{"formula": "TiCoSi", "sg": "P-62m", "case": "+1.5% shear strain between [11-20] and [0001]", "xc": "r2SCAN", "DOS within ~0.2 eV of E_F [states/eV per atom]": 0.656, "energy difference ΔE with respect to the unstrained lattice [meV atom⁻¹]": 1.253, "σ_shear [GPa]": 2.091}
{"formula": "(0001) rhombohedral Cu3Si2 surface", "sg": "R-3m", "case": "d_slab = 9.8 Å", "xc": "AM05", "DOS within ~0.2 eV of E_F [states/eV per atom]": 0.426}
{"formula": "cubic W3Ta", "sg": "Pm-3n", "xc": "HSE12s", "remark": "doubtful", "DOS within ~0.2 eV of E_F [states/eV per atom]": 0.644}
{"formula": "orthorhombic ordered Ba0.5Sr0.5MgIn3", "sg": "C222", "xc": "PBEsol", "DOS within ~0.2 eV of E_F [states/eV per atom]": 0.292}